Be5Au–Si (111) interface
functional: r2SCAN with HSE06 band edges
remark: this method failed its lab check
electron barrier: 0.67 eV
hole barrier: 0.45 eV

TiSi–c-BN (110) interface
functional: r2SCAN with HSE06 band edges
remark: this method failed its lab check
electron barrier: 3.31 eV
hole barrier: 2.47 eV

GdSi–O-terminated diamond (100) interface
functional: r2SCAN with HSE06 band edges
remark: this method failed its lab check; 4f levels left out
electron barrier: 2.94 eV
hole barrier: 2.36 eV

monolayer MoTe2 on Sc(10-10)
functional: r2SCAN+rVV10 with HSE06 band edges
remark: this method failed a lab check: a barrier's change between two contacts, against spectra
electron barrier: 0.744 eV
hole barrier: 0.632 eV

RhGa on Ge(110)
functional: r2SCAN with HSE06 band edges
remark: this method failed its lab check
electron barrier: 0.41 eV
hole barrier: 0.25 eV

Li on InGaP2(001)
functional: r2SCAN with HSE06 band edges
remark: this method failed a lab check: a barrier's change between two contacts on one III–V crystal; this method failed a lab check: a barrier's change between two nitrides or other such compounds on Si or Ge
electron barrier: 0.0758 eV
hole barrier: 1.66 eV

Fd-3m HfMo2 (111)/P-1 CaGe2O5 (010) interface
functional: r2SCAN+rVV10 with HSE06 band edges
remark: this method failed a lab check: a barrier's change between two metals on one substrate
electron barrier: 0.26 eV
hole barrier: 4.41 eV

Er2Pt–Si (100) interface
functional: r2SCAN with HSE06 band edges
remark: this method failed its lab check; 4f levels left out
electron barrier: 0.34 eV
hole barrier: 0.78 eV

Pm-3m LaB6 (111)/Fm-3m SrCl2 (111) interface
functional: r2SCAN+rVV10 with HSE06 band edges
remark: this method failed a lab check: a barrier's change between two metals on one substrate
electron barrier: 2.56 eV
hole barrier: 4.09 eV

Pm-3m ScPd3 (110)/Pnma Na2S5 (110) interface
functional: r2SCAN+rVV10 with HSE06 band edges
remark: this method failed a lab check: a barrier's change between two metals on one substrate
electron barrier: 1.45 eV
hole barrier: 1.33 eV

ZrSiTe contact to monolayer ZrS2
functional: r2SCAN+rVV10 with HSE06 band edges
remark: this method failed a lab check: a barrier's change between two contacts, against spectra
electron barrier: 0.282 eV
hole barrier: 1.704 eV

monolayer SnS2 on Mo(110)
functional: r2SCAN+rVV10 with HSE06 band edges
remark: the sheet didn't stay whole; this method failed a lab check: a barrier's change between two contacts, against spectra
electron barrier: 0.934 eV
hole barrier: 1.529 eV

Y3Si5–AlSb (001) interface
functional: r2SCAN with HSE06 band edges
remark: this method failed a lab check: a barrier's change between two contacts on one III–V crystal; this method failed a lab check: a barrier's change between two nitrides or other such compounds on Si or Ge
electron barrier: 0.70 eV
hole barrier: 0.87 eV

TiAl(101) on LiCl(001) (rock salt structure)
functional: r2SCAN+rVV10 with HSE06 band edges
electron barrier: 3.33 eV

Hf2Ni–4H-SiC (000-1) interface
functional: r2SCAN with HSE06 band edges
remark: this method failed its lab check
electron barrier: 1.55 eV
hole barrier: 1.58 eV

Zr3Si2–Si (100) interface, with interfacial C
functional: r2SCAN with HSE06 band edges
remark: this method failed its lab check
electron barrier: 0.20 eV
hole barrier: 0.92 eV